Simulation summary

Within r2SCAN, Pb3HgSTe3 (Pm) is found to have a ΔHf of -0.4 eV per atom.
the lanthanum rhodium germanide LaRh4Ge6 (I-42m, no. 121) was studied in r2SCAN, where its ΔHf equals -0.6 eV per atom.
Within vdW-DF-C09, Y6CAs2S3 (C2/m, no. 12) (remark: doubtful: it includes the strain energy of another functional's geometry) is found to have a ΔHf of -1.9 eV per atom.
Within r2SCAN, CeMgTl intermetallic (P-62m, no. 189) is found to have a ΔHf of -0.4 eV per atom.
SrIr intermetallic (R-3m, no. 166) was studied in r2SCAN+rVV10, where its ΔHf equals -0.3 eV per atom.
Within r2SCAN, the strontium scandium zirconium oxide Sr2ScZrO6 (P21/c, no. 14) is found to have a ΔHf of -3.3 eV per atom.
Within r2SCAN, Ga2Cu2Pd2ZrHf (P-4m2, no. 115) is found to have a ΔHf of -0.5 eV per atom.
Within r2SCAN, WPt9Cu2 intermetallic (P4/mmm, no. 123) is found to have a ΔHf of -0.2 eV per atom.
Within r2SCAN+rVV10, O-form phosphorus pentoxide is found to have a ΔHf of -2.1 eV per atom. Experimentally, it has a formation enthalpy of -3096 kJ/mol for P4O10 (orthorhombic, 298 K).
the scandium indium nitride ScInN2 (C2/m, no. 12) was studied in LDA (remark: doubtful: it includes the strain energy of another functional's geometry), where its ΔHf equals -1.1 eV per atom.
Within r2SCAN+U, the strontium cobalt oxide SrCo6O11 (P63/mmc, no. 194) is found to have a ΔHf of -1.4 eV per atom.
Within PET-OMat-S (machine-learned potential), Heusler InAu2Ce is found to have a ΔHf of -0.7 eV per atom.